Computed values

| Compound | Symmetry | Case | Method | Result |
|---|---|---|---|---|
| Se11S | C2 | - | AMSET without the carriers' screening of phonons (r2SCAN's bands fitted to HSE06's, with spin-orbit coupling) | thermoelectric power from AMSET for 10¹⁹ holes/cm³ at 600 K 488 μV K⁻¹; 1/τ_POP (holes, pure crystal, 600 K) 53.1 per ps |
| TlCu2VTe4 | Cc | temperature: 600, bands: hse06, carriers: holes, doping: 19 | AMSET without the carriers' screening of phonons (r2SCAN's bands fitted to HSE06's, with spin-orbit coupling) | thermoelectric power from AMSET for 10¹⁹ holes/cm³ at 600 K 405 μV K⁻¹; AMSET-calculated p-type power factor maximized over carrier concentration at 600 K 7.9 μW/(cm K²); p-type PF_max (AMSET, best axis, 600 K) 10.0 μW/(cm K²); p-type power factor anisotropy at 600 K (AMSET, best-axis peak over worst-axis value at the same doping) 1.8; dimensionless figure of merit at 600 K, optimized over hole concentration, for an assumed phonon thermal conductivity 0.33 |
| In4Te2S | Pnnm | temperature: 600, bands: hse06, carriers: holes, doping: 19 | AMSET without the carriers' screening of phonons (r2SCAN's bands fitted to HSE06's, with spin-orbit coupling) | thermoelectric power from AMSET for 10¹⁹ holes/cm³ at 600 K 308 μV K⁻¹; AMSET-calculated p-type power factor maximized over carrier concentration at 600 K 3.6 μW/(cm K²); p-type PF_max (AMSET, best axis, 600 K) 4.4 μW/(cm K²); p-type power factor anisotropy at 600 K (AMSET, best-axis peak over worst-axis value at the same doping) 1.4; dimensionless figure of merit at 600 K, optimized over hole concentration, for an assumed phonon thermal conductivity 0.20 |